Calculated properties

Q: What does r2SCAN give for triclinic CuNiF$_{6}$ (copper nickel fluoride) (P$\bar{1}$)?
A: The density is 4.53 g/cc, the atomization energy per atom is 3.52 eV per atom and the total DOS at the Fermi energy is 0.257 per eV per atom.